Task: estimate the HSE06 result for Nb3Rh (Pm-3n) (+2% biaxial strain in the (111) plane, other dimensions held).
Answer: lowest optical phonon at the zone centre (negative if imaginary) 103.4 cm⁻¹